Compound  Symmetry  Case  Method  Remark  Result
hafnon (HfSiO4)  -  vacancy on the Hf sublattice (V_Hf)  r2SCAN  -  metastable transition level above valence band (0/-1) 0.86 eV; metastable transition level above valence band (-1/-2) 0.82 eV; metastable transition level above valence band (-2/-3) 1.13 eV
m-ZrO2  -  Al–N defect pair (Al_Zr–N_O)  HSE06  Al_Zr–N_O(+6) has rearranged away from the named sites; Al_Zr–N_O(+6) may not be converged  metastable transition level above valence band (+6/+5) 1.12 eV; metastable transition level below conduction band (+6/+5) 4.09 eV
HfZrO4  Pc  Al on Zr's site next to Y on Hf's site, an ordered alloy  r2SCAN  -  metastable transition level above valence band (0/-1) 0.68 eV; metastable transition level above valence band (-1/-2) 0.56 eV